Calculated properties

[DFT (PBEsol)] InAlAs2 in P3m1: unit cell volume = 203.8 Å³, number of formula units Z = 2
[DFT (PBEsol)] CuAgI2 in P-4m2: unit cell volume (4 atoms) = 118.6 Å³, volume per atom = 29.66 Å³
[DFT-LDA] fluorite titanium dioxide in Fm-3m: unit cell volume (12 atoms) = 106.9 Å³
[r2SCAN meta-GGA] MgNiP in P213: unit cell volume = 182.0 Å³, number of formula units Z = 4